Computed values

With r2SCAN + spin-orbit coupling, we obtain for K2Pb(BO3)2 (space group R-3m) a valence-band spin splitting of 0.00 meV, a VB spin-splitting coefficient α of 0.00 eV Å, a spin splitting of the conduction band of 0.00 meV and a linear spin-splitting coefficient of the conduction band of 0.00 eV Å.